First-principles data

Task: estimate the HSE06+D3(BJ) result for cubic NSe2 in Im-3, No. 204.
Answer: volume of the unit cell 788.3 Å³ and number of formula units Z 12

Q: What does r²SCAN give for orthorhombic Ba2LaZr3AsO8 in Pmma, No. 51?
A: The volume of the unit cell is 490.8 Å³ and the number of formula units Z is 2.

Q: What does r2SCAN+rVV10 give for orthorhombic Ba2MgPuS5 in Cmc2_1, No. 36?
A: The volume of the unit cell is 946.8 Å³ and the number of atoms in the cell is 36.

Task: estimate the PBE result for monoclinic CoPd3Ge2Si2 in Pm, No. 6.
Answer: volume of the unit cell 119.9 Å³ and number of atoms in the cell 8

Task: estimate the PBE result for Y2WO6 in C2/c.
Answer: volume of the unit cell 474.1 Å³, number of atoms in the cell 36 and volume per atom 13.17 Å³

Task: estimate the PBE result for tetragonal Cs3Tl2In in I4/mmm, No. 139.
Answer: volume of the unit cell 1255 Å³ and number of formula units Z 4

Task: estimate the LDA result for tetragonal Al2PAs in P-4m2, No. 115.
Answer: volume of the unit cell 169.0 Å³, number of formula units Z 2 and volume per atom 21.13 Å³

Q: What does r2SCAN+rVV10 give for rhombohedral CsBOTe in R-3c, No. 167?
A: The volume of the unit cell (hexagonal axes, Z = 18) is 2505 Å³ and the volume per atom is 34.79 Å³.

Q: What does WC give for monoclinic CdHgMg4S4Se2 in Pm, No. 6?
A: The volume of the unit cell (12 atoms) is 299.4 Å³.

Task: estimate the PBEsol result for tetragonal Na3PO4 in I-42m, No. 121.
Answer: volume of the unit cell (16 atoms) 218.3 Å³

Q: What does PBEsol give for monoclinic CaMgOS in Cm, No. 8 (remark: doubtful: the cells may differ in a second way, such as a distortion that only some of them made, so their differences needn't come from the stated change)?
A: The volume of the unit cell is 590.2 Å³ and the number of formula units Z is 8.

Q: What does r²SCAN give for triclinic CaCO3 in P-1, No. 2?
A: The volume of the unit cell is 119.9 Å³ and the number of formula units Z is 2.

Task: estimate the PET-OMat-S (machine-learned potential) result for rhombohedral ScAlCl6 in R-3, No. 148.
Answer: volume of the unit cell (hexagonal axes) 559.4 Å³ and number of formula units Z 3

Task: estimate the optB86b-vdW result for monoclinic SbI3F6 in C2, No. 5.
Answer: volume of the unit cell 504.6 Å³, number of formula units Z 2 and volume per atom 25.23 Å³

Task: estimate the rVV10 result for trigonal Pt3S2Se4 in P3m1, No. 156.
Answer: volume of the unit cell 187.5 Å³ and number of atoms in the cell 9

Q: What does r²SCAN give for Ti4AgIn3 in I4/mmm?
A: The volume of the unit cell (Z = 2) is 300.3 Å³.

Q: What does PBE0 give for CaAl4O7 in C2/c?
A: The volume of the unit cell (Z = 4) is 596.6 Å³.

Q: What does LDA give for RbLiNb2O6 in R3 (remark: doubtful: this method may have relaxed the cell to another structure than the given one)?
A: The volume of the unit cell (hexagonal axes) is 462.3 Å³ and the number of formula units Z is 3.

Q: What does r2SCAN+U give for cubic Nd2Mn2O7 in Fd-3m, No. 227?
A: The volume of the unit cell is 1052 Å³, the number of formula units Z is 8 and the volume per atom is 11.96 Å³.

Q: What does r²SCAN give for cubic CaHg3F8 in Pm-3m, No. 221?
A: The volume of the unit cell (Z = 1) is 169.9 Å³.

Task: estimate the PBEsol result for tetragonal LaYSc2O6 in P4/mmm, No. 123.
Answer: volume of the unit cell (Z = 1) 127.5 Å³

Q: What does r²SCAN give for Sc4Nb3VSi4 in I-42m?
A: The volume of the unit cell is 434.0 Å³ and the number of atoms in the cell is 24.

Q: What does PET-OMAD-S (machine-learned potential) give for trigonal Hf3Si3N8 in P31c, No. 159?
A: The volume of the unit cell (Z = 2) is 371.7 Å³ and the volume per atom is 13.27 Å³.

Q: What does PBEsol give for In3AlO6 in Cm?
A: The volume of the unit cell is 254.6 Å³, the number of formula units Z is 2 and the volume per atom is 12.73 Å³.

Q: What does MACE-MPA-0 (machine-learned potential) give for TiMoSi4 in F222?
A: The volume of the unit cell is 329.5 Å³ and the number of formula units Z is 4.

Task: estimate the r²SCAN result for rhombohedral Th2B in R-3m, No. 166.
Answer: volume of the unit cell (hexagonal axes) 238.4 Å³ and number of formula units Z 3

Q: What does r²SCAN give for rhombohedral GaAl4P4Bi in R3m, No. 160?
A: The volume of the unit cell (hexagonal axes, 30 atoms) is 673.1 Å³.

Task: estimate the PET-OMAD-S (machine-learned potential) result for tetragonal ordered Sn0.5Ge0.5 in I-4m2, No. 119.
Answer: volume of the unit cell 90.12 Å³ and number of atoms in the cell 4

Task: estimate the r²SCAN result for tetragonal Ti6AlGe in P4/mmm, No. 123.
Answer: volume of the unit cell 129.8 Å³ and number of atoms in the cell 8

Task: estimate the PBE result for trigonal In6AsP2Sb3 in P31m, No. 157.
Answer: volume of the unit cell 382.0 Å³ and number of formula units Z 1

Task: estimate the r2SCAN+U result for rhombohedral NiAl2GeO6 in R3, No. 146.
Answer: volume of the unit cell (hexagonal axes, 30 atoms) 270.3 Å³

Q: What does EAM (force field) give for Mo5W3 in Cmmm?
A: The volume of the unit cell is 253.4 Å³ and the number of atoms in the cell is 16.